First-principles data

Task: estimate the GGA-PBEsol result for TlLaSSe (space group R3m, rhombohedral).
Answer: cell volume V (hexagonal axes) 353.2 Å³ and number of formula units Z 3

Task: estimate the r²SCAN+rVV10 result for SiO2 (space group I-42d).
Answer: unit-cell volume 172.7 Å³, number of atoms in the cell 12 and volume per atom 14.39 Å³

Task: estimate the r²SCAN result for TcSc23Se24S24 (space group P1, triclinic).
Answer: unit cell volume (Z = 1) 1542 Å³

Q: What does PET-OMAD-S (machine-learned potential) give for Ti2RuZn (space group P4/mmm)?
A: The unit cell volume (Z = 1) is 58.25 Å³.

Q: What does r²SCAN give for Zr2TiCo6P6 (space group Fmmm)?
A: The unit-cell volume (Z = 4) is 745.1 Å³.

Q: What does BEEF-vdW give for Al4CuPt5 (space group P4/mmm, tetragonal)?
A: The cell volume is 146.8 Å³ and the number of formula units Z is 1.

Task: estimate the GGA-PBE result for TlSr (space group Pm-3m, cubic).
Answer: conventional cell volume (Z = 1) 70.39 Å³

Q: What does MACE-MPA-0 (machine-learned potential) give for MoIn2O6 (space group I-42m, tetragonal)?
A: The cell volume (Z = 2) is 244.0 Å³.

Task: estimate the SevenNet-0 (machine-learned potential) result for TaV3N (space group Pm-3m, cubic).
Answer: volume of the conventional unit cell (5 atoms) 61.38 Å³

Task: estimate the HSE result for CrCl2 (space group Pnnm).
Answer: cell volume V 150.7 Å³ and number of atoms in the cell 6

Task: estimate the CHGNet 0.3.0+D3(BJ) (machine-learned potential) result for AlSiCN (space group P3m1).
Answer: unit cell volume 41.16 Å³ and number of atoms in the cell 4

Task: estimate the r²SCAN result for Hf3UC4 (space group I4/mmm, tetragonal).
Answer: volume of the conventional unit cell 211.5 Å³ and number of formula units Z 2

Q: What does r²SCAN+rVV10 give for CuFeAsI (space group P2_1/c, monoclinic)?
A: The conventional cell volume is 1630 Å³ and the number of atoms in the cell is 80.

Task: estimate the GGA-PBEsol result for CuIr (space group Cmmm, orthorhombic).
Answer: volume of the conventional unit cell (4 atoms) 52.90 Å³

Q: What does GGA-PBE give for CrNb2Si6 (space group C222, orthorhombic)?
A: The unit-cell volume (18 atoms) is 249.7 Å³.

Q: What does r²SCAN give for magnesium metasilicate (MgSiO3) (space group P-1, triclinic)?
A: The unit cell volume is 312.9 Å³, the number of formula units Z is 6 and the volume per atom is 10.43 Å³.